Computed values

HSE06 (on a learned potential's structures, which DFT didn't relax again where its forces were small, with any size correction from that potential's own relaxations, and in HSE06's lattice) run on BaTa2O6 (Pbam), ion: O, by: vacancy, directions: 3 (remark: here with no correction for the supercell's size) finished: O vacancy migration barrier for 3D diffusion (HSE06) = 1.04 eV